Crystal; Symmetry; System; Functional; Result
HfNbSn; P4/nmm; -; DFT (r2SCAN); "permittivity at 633 nm (ε1) 2.7; permittivity at 633 nm (ε2) 18"
La3Zn2As6; No. 12; -; DFT (r2SCAN); "plasma frequency 4.16 eV; rms Fermi velocity 12.1 ×10⁵ m/s; resistivity times mean free path 35.5 ×10⁻¹⁶ Ω m²; lowest plasma frequency 0.47 eV; highest plasma frequency 5.11 eV; resistivity times mean free path along best axis 23.5 ×10⁻¹⁶ Ω m²"
Sc2Zr3In3; No. 47; -; DFT (r2SCAN); "mean Bader charge (Sc) 1.27 e; mean Bader charge (Zr) 0.40 e; mean Bader charge (In) -1.24 e"
Sc3Te2Se; No. 166; -; DFT (r2SCAN); "spin polarisation of the current, negative for the minority spin -10 %; lowest plasma frequency of any direction 2.43 eV; highest plasma frequency of any direction 3.04 eV; resistivity times mean free path 20.0 10⁻¹⁶ Ω m²; resistivity times mean free path, along the best axis 18.3 10⁻¹⁶ Ω m²; resistivity times mean free path, along the worst axis 24.8 10⁻¹⁶ Ω m²"
InGa2P2Sb; No. 44; -2.25% uniaxial strain along [010], other dimensions held; PET-OMAD-S (machine-learned potential); lowest optical phonon at the zone centre (negative if imaginary) 48.05 cm⁻¹
Gd3Y13O24; No. 1; -; r2SCAN, with HSE06's ε∞; highest vibration at Γ, with the longitudinal shift 623 cm⁻¹
cesium nitrite (CsNO2); No. 152; Ca replacing Cs; r2SCAN with HSE06 band edges; "zero phonon line (hole capture at charge 0) 2.98 eV; relaxation energy (hole capture at charge 0) 0.68 eV; mean phonon energy (hole capture at charge 0) 115 meV; classical barrier to nonradiative capture (hole capture at charge 0) 1.93 eV; emission peak if radiative (hole capture at charge 0) 2.29 eV"
Fe2Co3Si; No. 164; -; DFT (r2SCAN); formation energy -0.34 eV/atom